DFT results

Crystal & Symmetry & System & Functional & Result \\
\hline
La$_{2}$CdIn$_{5}$ & I4/mmm & - & r2SCAN & unscreened Drude plasma energy 4.84 eV; lowest plasmon energy 11.71 eV; plasmonic quality factor −ε$_{1}$/ε$_{2}$ at 633 nm 0.95; solar absorptance at zero transmittance 29 %; fraction of daylight transmitted by a 10-nm-thick film 24 %; bandwidth of hyperbolic dispersion 0.00 eV \\
ZrB & R$\bar{3}$m & (0001) surface & RPBE & H adsorption energy (RPBE) -1.06 eV; adsorption energy of CH$_{3}$ calculated with the RPBE functional -0.21 eV; RPBE ΔΔE_ads (H − CH$_{3}$) -0.85 eV \\
CaAl$_{2}$Te$_{4}$ & P$\bar{4}$2m & - & PET-OMAD-S (machine-learned potential) & volume per atom 35.7 Å3/atom \\
SrAu$_{4}$Bi$_{4}$ & I4/m & - & r2SCAN & formation enthalpy -0.25 eV/atom \\
BaSb$_{3}$ & P2$_{1}$/c & - & revTPSS & absorption edge at α = 10 μm⁻¹ 0.874 eV; reflectivity at 589 nm 48.05 %; real part of the complex refractive index at 589 nm 3.650; k (589 nm) 2.546; real part of the complex refractive index at 193 nm 0.848; k (193 nm) 1.929 \\
ThMo$_{2}$Si$_{2}$C & P4/mmm & - & r2SCAN & N_6d(E$_{F}$) of Th in states/(eV·Th atom) 0.31; N_5f(E$_{F}$) of Th in states/(eV·Th atom) 0.21; N_4d(E$_{F}$) of Mo in states/(eV·Mo atom) 0.73; N_3p(E$_{F}$) of Si in states/(eV·Si atom) 0.14; N_2p(E$_{F}$) of C in states/(eV·C atom) 0.12 \\
I$\bar{4}$ ZnAl$_{2}$Se$_{4}$(100) covered by Cm InGa$_{3}$N$_{4}$(010) [wurtzite (11-20)] & - & - & r²SCAN+rVV10 & work per unit area to separate the interface into two free surfaces 0.394 J m⁻²; minimum atom–atom distance between film and substrate 2.76 Å; interfacial dipole 0.955 eV \\
SrFe$_{3}$(P$_{2}$O$_{7}$)$_{2}$ & P2$_{1}$/c & - & r²SCAN+U & mean net atomic charge of Sr from Bader analysis 1.72 e; mean net atomic charge of Fe from Bader analysis 1.55 e; mean net atomic charge of P from Bader analysis 3.88 e; mean net atomic charge of O from Bader analysis -1.56 e \\